DFT results

compound	symmetry	functional	result
ordered YTe0.75Se0.25	Cmmm	r2SCAN+rVV10	unscreened plasma energy of free electrons 3.19 eV; least unscreened plasma energy over polarisations 2.49 eV; lowest plasmon 15.99 eV; plasmonic quality −ε1/ε2 at 633 nm 0.41; sunlight absorbed by an opaque piece 49 %; daylight through a 10 nm film 62 %
CaNi2GeSi	I4mm	DFT (r2SCAN)	unscreened plasma energy of free electrons 5.37 eV; lowest plasmon 16.28 eV; plasmonic quality −ε1/ε2 at 633 nm 0.26; sunlight absorbed by an opaque piece 40 %; daylight through a 10 nm film 45 %; width of hyperbolic range 0.00 eV
VNiZn	I4mm	DFT (r2SCAN)	unscreened plasma energy of free electrons 3.75 eV; lowest plasmon 12.69 eV; sunlight absorbed by an opaque piece 42 %; daylight through a 10 nm film 17 %; mean interband ε2 from 800 to 2500 nm 37
Li2AgZnF8	Cmmm	DFT (r2SCAN)	unscreened plasma energy of free electrons 1.49 eV; least unscreened plasma energy over polarisations 0.13 eV; lowest plasmon 1.30 eV; interband onset 0.61 eV; width of clear window above plasmon 1.35 eV; sunlight absorbed by an opaque piece 80 %